[r²SCAN+rVV10] SrAg2NpCl8 in P-1, triclinic: volume magnetization μ0M = 0.11 T
[r²SCAN] Fe4Co2GeSi in P-4m2, tetragonal: volume magnetization μ0M = 1.46 T, degree of spin polarisation at the Fermi energy = -35 %
[r²SCAN] NiPd4Ag in P4/mmm, tetragonal: volume magnetization μ0M = 0.24 T, degree of spin polarisation at the Fermi energy = -45 %
[r²SCAN+U+rVV10] Cs3CaCr2Br9 in P-3m1, trigonal: volume magnetization μ0M = 0.20 T, degree of spin polarisation at the Fermi energy = 100 %
[r²SCAN] LaMn3Ge2 in P63/mmc, hexagonal: volume magnetization μ0M = 0.32 T, degree of spin polarisation at the Fermi energy = -50 %
[r²SCAN] MgFeRh2 in Fm-3m, cubic: volume magnetization μ0M = 0.92 T, degree of spin polarisation at the Fermi energy = -3 %
[r²SCAN] Sc2Mn3Ir in P63/mmc, hexagonal: volume magnetization μ0M = 0.29 T, degree of spin polarisation at the Fermi energy = 5 %
[r²SCAN] Ni2RuZnN in P4/mmm, tetragonal: volume magnetization μ0M = 0.056 T, degree of spin polarisation at the Fermi energy = -3 %
[r²SCAN+U+rVV10] Cs2CrCl4 in I4/mmm: volume magnetization μ0M = 0.22 T, degree of spin polarisation at the Fermi energy = 100 %
[r²SCAN] ordered Zr0.75Ti0.25Zn2 in P3m1, trigonal: volume magnetization μ0M = 0.28 T, degree of spin polarisation at the Fermi energy = -15 %
[r²SCAN] Cu3B6O12·H2O in Fdd2: volume magnetization μ0M = 0.12 T
[r²SCAN+rVV10] Cs2Ce2YS6 in C2/m: volume magnetization μ0M = 0.033 T, degree of spin polarisation at the Fermi energy = 100 %
[r²SCAN+rVV10] Cs3Cu2SnBr9 in P-3m1, trigonal: volume magnetization μ0M = 0.012 T, degree of spin polarisation at the Fermi energy = -69 %
[r²SCAN] BaPu2O4 in Fd-3m, cubic: volume magnetization μ0M = 0.87 T, degree of spin polarisation at the Fermi energy = 100 %
[r²SCAN] ordered Sc2In0.5Al0.5 in P-6m2, hexagonal: volume magnetization μ0M = 0.15 T, degree of spin polarisation at the Fermi energy = 71 %
[r²SCAN+U] KTP-type KCr(PO4)F: volume magnetization μ0M = 0.33 T
[r²SCAN] Mn3C2 in R-3c, rhombohedral: volume magnetization μ0M = 1.65 T, degree of spin polarisation at the Fermi energy = -28 %
[r²SCAN+U] Ni3O2(BO3) in Pbam, orthorhombic: volume magnetization μ0M = 0.43 T, degree of spin polarisation at the Fermi energy = 100 %
[r²SCAN+rVV10] La5Sn2Bi2 in Cmce, orthorhombic: volume magnetization μ0M = 0.036 T, degree of spin polarisation at the Fermi energy = 43 %
[r²SCAN] ScHfZr2 in R3m, rhombohedral: volume magnetization μ0M = 0.079 T, degree of spin polarisation at the Fermi energy = 3 %
[r²SCAN+U] FrNpF6 in P-1, triclinic: volume magnetization μ0M = 0.14 T
[r²SCAN] Ca3Mg2Zn in Cmcm, orthorhombic: volume magnetization μ0M = 0.032 T, degree of spin polarisation at the Fermi energy = 11 %
[r²SCAN] SrNpO4 in C2/m: volume magnetization μ0M = 0.14 T
[r²SCAN] cubic Laves phase PuCo2: volume magnetization μ0M = 0.77 T
[r²SCAN+U] Na2CaNpF8 in I-4m2, tetragonal: volume magnetization μ0M = 0.22 T
[r²SCAN] Fe3Co4 in R-3m: volume magnetization μ0M = 2.34 T, degree of spin polarisation at the Fermi energy = -59 %
[r²SCAN] YbPdGe in Imm2, orthorhombic: volume magnetization μ0M = 0.004 T, degree of spin polarisation at the Fermi energy = -7 %
[r²SCAN] Ce3NiGe2 in Pnma, orthorhombic: volume magnetization μ0M = 0.31 T, degree of spin polarisation at the Fermi energy = 89 %
[r²SCAN+U] Rb3U2Ge2O11 in P21/c, monoclinic: volume magnetization μ0M = 0.036 T
[r²SCAN+U] LuTiO3 in Pnma, orthorhombic: volume magnetization μ0M = 0.21 T
[r²SCAN] HfMo2Fe9 in R-3m, rhombohedral: volume magnetization μ0M = 1.53 T, degree of spin polarisation at the Fermi energy = 19 %
[r²SCAN] BaGaAl in P-6m2, hexagonal: volume magnetization μ0M = 0.009 T, degree of spin polarisation at the Fermi energy = 52 %